At the r2SCAN+U level, FeTiTaO6 in P42nm shows a cell volume per atom of 10.9 Å3/atom.
According to PBEsol, Ba₃GeO₅ in No. 215 has a lowest zone-centre optic mode frequency (negative when imaginary) of 52.19 cm^-1, a mean high-frequency relative permittivity of 3.750, a long-wavelength refractive index n_∞ averaged over polarisation directions of 1.937 and a birefringence Δn (n_e − n_o) of 0.000. When Ba3GeO5 (tetragonal) is measured, the refractive index is 1.9 (at 589 nm, least principal value).
According to r2SCAN, Rb₃Eu(PO₄)₂ in No. 164 has a Bader volume averaged over Rb sites of 25.3 Å^3, a Bader volume averaged over Eu sites of 15.3 Å^3, a Bader volume averaged over P sites of 2.8 Å^3 and a Bader volume averaged over O sites of 17.0 Å^3.
At the r2SCAN level, Hf₃Ti₂In in No. 65 shows an incompressibility of 104 GPa.
According to r2SCAN+D3(BJ)-ATM, C₆H₁₂Se₂ in No. 2 has a calculated band-gap energy of 1.95 eV.
According to PBEsol, SiC₂N₄ in No. 224 (at p = 4 GPa) has a cell volume per atom of 20.5 Å3/atom.
At the r2SCAN level, Au6GeSO8 in I41/amd shows a cell volume per atom of 14.1 Å3/atom.
According to r2SCAN, Cr2UO6 in P-31m has a Neel temperature of 113 K, a mean-field ordering temperature of 255 K, a θ_CW of -217 K, a spin-wave bandwidth of 46 meV, a maximum spin wave speed c_max of 15 km s⁻¹ and a slowest spin-wave velocity v_sw of 2.0 km s⁻¹.